Computed values

Calculations on NbSn2PtS8 in P2/m with r²SCAN+D3(BJ) yield a mean layer spacing of 5.752 Å.